Calculated properties

When barium manganite (BaMnO3) in P-3m1 is calculated with OFR2 (remark: not the ground state), the maximum spin magnetic moment on a single atom is 2.689 μB. When BaMnO3 (hexagonal, P63/mmc) is measured, the ordered moment is 3 μB (for Mn, 1.8 K).

We ran r²SCAN and r²SCAN+rVV10 on HfP2Se6 in R3 and found that its largest linear electro-optic coefficient is 1.27 pm/V, its largest EO figure of merit n³r is 28.9 pm/V and its maximum electro-optic figure of merit n³r/ε (ε along the field) is 2.45 pm/V.

When p-type conduction in BiAlTeO6 in P312 is calculated with HSE06 + spin-orbit coupling, the (S²σ/τ)_max at T = 300 K is 8.5 ×10¹⁰ W/(m K² s), the (S²σ/τ)_max at T = 600 K is 31 ×10¹⁰ W/(m K² s) and the (S²σ/τ)_max at T = 900 K is 57 ×10¹⁰ W/(m K² s).

We ran r²SCAN on MgPt9Al2 in P4/mmm and found that its ρλ figure of merit along the worst transport axis is 11.7 ×10⁻¹⁶ Ω m².